GGA-PBEsol predicts that trigonal platinum dibismuthide in P31m, #157 has a volume of the conventional unit cell (Z = 3) of 230.0 Å³.

r²SCAN+rVV10 gives Ge<sub>2</sub>Te<sub>3</sub> in P-31m, #162 a unit-cell volume (Z = 2) of 296.2 Å³ and a volume per atom of 29.62 Å³.

PET-OMat-S (machine-learned potential) predicts that half-Heusler NbIrGe in F-43m, #216 has a unit-cell volume (12 atoms) of 219.6 Å³.

HSE predicts that TiVW2 in P4/mmm has a cell volume V of 60.40 Å³ and a number of formula units Z of 1.

HSE predicts that FeGa<sub>2</sub>Te<sub>4</sub> in P-42m, #111 (remark: not the ground state) has a unit cell volume (7 atoms) of 218.0 Å³.

r²SCAN+rVV10 gives La<sub>2</sub>YBi<sub>3</sub> in P-3m1, #164 a unit cell volume of 207.5 Å³ and a number of formula units Z of 1.

SevenNet-0 (machine-learned potential) gives Cr<sub>3</sub>ReFe<sub>2</sub>Al<sub>2</sub> in Fmmm, #69 a unit cell volume (32 atoms) of 389.7 Å³ and a volume per atom of 12.18 Å³.

PET-MAD-S 1.6 (machine-learned potential) gives GaAlBN<sub>3</sub> in P3m1, #156 a unit cell volume of 55.42 Å³ and a number of formula units Z of 1.

MACE-MPA-0 (machine-learned potential) gives VMnCo<sub>2</sub> in Fm-3m, #225 a volume of the unit cell of 192.1 Å³, a number of formula units Z of 4 and a volume per atom of 12.01 Å³.

PBE+U predicts that LiNi<sub>2</sub>Cu<sub>3</sub>F<sub>12</sub> in Cmmm, #65 has a volume of the conventional unit cell (Z = 2) of 414.7 Å³.

SevenNet-0 (machine-learned potential) predicts that Pt<sub>3</sub>In in I4/mmm, #139 (remark: doubtful: it relaxed to a cell whose proportions differ from the given one's by over 8%) has a unit cell volume (Z = 2) of 134.3 Å³.

GGA-PBEsol predicts that LiYSe2 in I41/amd has a unit cell volume (16 atoms) of 359.2 Å³.